According to r²SCAN+rVV10, rhombohedral Sb16S3 (R-3m) has a color coordinate L* of 84, a colour parameter a* of 0.00, a colour coordinate b* of -4 and a CIELAB chroma C* of 4.
At the DFT-r2SCAN level, Ag9In2Ga (P4/mmm) shows a color coordinate L* of 94, a colour parameter a* of -4, a colour coordinate b* of 13 and a CIELAB chroma C* of 14.
At the DFT-r2SCAN level, orthorhombic Zn10Cu2La (Fmmm) shows a color coordinate L* of 87, a colour parameter a* of -1, a colour coordinate b* of 1 and a CIELAB chroma C* of 1.
According to DFT-r2SCAN, orthorhombic NiMg3Ca (Cmmm) has a color coordinate L* of 86, a colour parameter a* of -1, a colour coordinate b* of 1 and a CIELAB chroma C* of 1.
According to DFT-r2SCAN, HfPt6Zn5 (Cmmm) has a color coordinate L* of 77, a colour parameter a* of 0.00, a colour coordinate b* of 0.00 and a CIELAB chroma C* of 1.
According to DFT-r2SCAN, tetragonal AlIr2HfLa (I-4m2) has a color coordinate L* of 74, a colour parameter a* of -3, a colour coordinate b* of -2 and a CIELAB chroma C* of 4.
According to DFT-r2SCAN, cubic Pd6YNaO8 (Pm-3) has a color coordinate L* of 64, a colour parameter a* of 11, a colour coordinate b* of 0.00 and a CIELAB chroma C* of 11.
According to DFT-r2SCAN, orthorhombic Zn4SrBa (Immm) has a color coordinate L* of 85, a colour parameter a* of -5, a colour coordinate b* of 11 and a CIELAB chroma C* of 12.
According to DFT-r2SCAN, tetragonal AgPdYSi2 (I-4m2) has a color coordinate L* of 73, a colour parameter a* of 4, a colour coordinate b* of 5 and a CIELAB chroma C* of 7.
According to DFT-r2SCAN, orthorhombic In5Ni6Mg (Immm) has a color coordinate L* of 70, a colour parameter a* of -6 and a CIELAB chroma C* of 9.
According to DFT-r2SCAN, orthorhombic Pt2MgSc2 (Immm) has a color coordinate L* of 73, a colour parameter a* of 6, a colour coordinate b* of 6 and a CIELAB chroma C* of 8.
According to DFT-r2SCAN, orthorhombic Ru6NbY5 (Immm) has a color coordinate L* of 74, a colour parameter a* of 2, a colour coordinate b* of 5 and a CIELAB chroma C* of 5.
At the DFT-r2SCAN level, rock salt TbSe (Fm-3m) shows a color coordinate L* of 84, a colour parameter a* of 0.00, a colour coordinate b* of 50 and a CIELAB chroma C* of 50.
According to DFT-r2SCAN, tetragonal AgRh5Mg2B2 (P4/mbm) has a color coordinate L* of 79, a colour parameter a* of -1, a colour coordinate b* of 5 and a CIELAB chroma C* of 5.
At the DFT-r2SCAN level, cubic ZnPtCoHf (F-43m) shows a color coordinate L* of 75, a colour parameter a* of -1, a colour coordinate b* of 3 and a CIELAB chroma C* of 4.
According to DFT-r2SCAN, hexagonal Ga3Mo2Hf3 (P63/mcm) has a color coordinate L* of 78, a colour parameter a* of 1, a colour coordinate b* of 1 and a CIELAB chroma C* of 2.